compound, space group, functional, small-sphere absorption in water over the 400–700 nm range [μm²/μm³], small-sphere absorption in water over the 700–1350 nm range [μm²/μm³]
SrSc4Al5, P4/mmm, r²SCAN, 16, 3.8
Al₃AgY, I4mm, r²SCAN, 11, 4.2
GaIn₄Zr₅, P4/mmm, r²SCAN, 14, 6.4
Al₃GaNi₄, R3, r²SCAN, 13, 5.1
IrNdBa₂O₆, Fm3̄m, r²SCAN, 7.9, 1.1
SrPd8P2, C2/m, r²SCAN, 19, 5.3
Au₂Pt₁₅La₂, R3̄m, r²SCAN, 14, 4.2
GaAl4, I4/mmm, r²SCAN, 2.3, 0.95
Al₈Ir₂Ti, Immm, r²SCAN, 11, 4.6
InZn₁₁Pd, C2/m, r²SCAN, 7.3, 2.0
Sn₃Pd₂IrY₃, P6̄2m, r²SCAN, 12, 4.4